Calculated properties

Calculations on orthorhombic NaHoTi2O6 (space group Pmn21, #31) with DFT (r2SCAN) yield a unit-cell volume of 217.8 Å³ and a number of formula units Z of 2.
With WC, we obtain for monoclinic Ga2AlP3 (space group Cm, #8) a unit-cell volume (24 atoms) of 493.8 Å³.
Calculations on V2ReTc (space group Fm-3m) with DFT (r2SCAN) yield a cell volume V (Z = 4) of 219.2 Å³ and a volume per atom of 13.70 Å³.
Calculations on orthorhombic CuO2 (space group Cmcm, #63) with PBE+D3(BJ) yield a volume of the conventional unit cell of 116.0 Å³ and a number of atoms in the cell of 12.
Calculations on monoclinic Sb2SSeTe (space group C2/m, #12) with PET-OMat-S+D3(BJ) (machine-learned potential) yield a conventional cell volume (Z = 4) of 549.4 Å³.
With OFR2, we obtain for tetragonal La3FeSb (space group P4mm, #99) a volume of the unit cell of 138.6 Å³, a number of formula units Z of 1 and a volume per atom of 27.72 Å³.
Calculations on monoclinic ScHfAu4 (space group C2/m, #12) with PET-OMat-S (machine-learned potential) yield a volume of the conventional unit cell of 223.9 Å³ and a number of formula units Z of 2.
Calculations on hexagonal LiBaP (space group P-6m2, #187) with r2SCAN+rVV10 yield a unit cell volume (3 atoms) of 75.27 Å³.
Calculations on hexagonal Hf2ZnN (space group P63/mmc, #194) with hybrid DFT (HSE06) yield a unit cell volume (Z = 2) of 125.9 Å³.
With DFT-PBEsol, we obtain for MnCoCl3I (space group P1) (remark: not the ground state) a unit cell volume (Z = 1) of 178.3 Å³.
With DFT-PBEsol, we obtain for rhombohedral NiAg (space group R-3m, #166) a volume of the unit cell (hexagonal axes) of 81.24 Å³ and a number of formula units Z of 3.
Calculations on Ca3Sc2O6 (space group I4/mmm) with vdW-DF2 yield a cell volume of 320.0 Å³ and a number of formula units Z of 2.
With r2SCAN+rVV10, we obtain for ScAlO3 perovskite (space group Pnma, #62) a volume of the conventional unit cell of 184.2 Å³, a number of atoms in the cell of 20 and a volume per atom of 9.210 Å³.
With DFT (r2SCAN), we obtain for Li7Au2N3 (space group R-3m) a unit cell volume (hexagonal axes) of 422.8 Å³, a number of atoms in the cell of 36 and a volume per atom of 11.74 Å³.
Calculations on cubic CaYCuGa (space group F-43m, #216) with DFT-PBEsol yield a cell volume (Z = 4) of 345.0 Å³.
Calculations on W5BP2 (space group I4/mcm) with DFT (r2SCAN) yield a volume of the unit cell (32 atoms) of 424.3 Å³ and a volume per atom of 13.26 Å³.